Crystal; Symmetry; Functional; Remark; Result
FrKTe₅; Cm; HSE06; -; "theoretical least direct gap 1.23 eV; theoretical band gap with spin-orbit coupling 0.84 eV; theoretical least direct gap with spin-orbit coupling 1.13 eV"
NaLi₂YAs₂; P3̄m1; HSE06; -; "theoretical least direct gap 2.00 eV; theoretical band gap with spin-orbit coupling 0.83 eV"
SmGdO2Se; P3m1; HSE06; 4f levels left out; theoretical least direct gap 3.45 eV
Ga2TiO5; C2/c; r2SCAN; -; theoretical least direct gap 3.00 eV